{"formula": "RuNb2O7", "sg": "No. 14", "xc": "r²SCAN+rVV10", "density [g/cm3]": 5.81, "decomposition energy (negative if stable) [meV/atom]": 25, "crystal binding energy relative to isolated atoms [eV/atom]": 6.42, "electronic density of states at the Fermi level N(EF) [per eV per atom]": 0.10}
{"formula": "Tl2Rh2US6", "sg": "C2/m", "xc": "DFT-r2SCAN", "n(U 5f) per atom summed over filled states": 3.0, "occupied U 5f band center relative to the valence band maximum [eV]": -0.77, "n(S 3p) per atom summed over filled states": 4.4, "occupied S 3p band center relative to the valence band maximum [eV]": -3.64}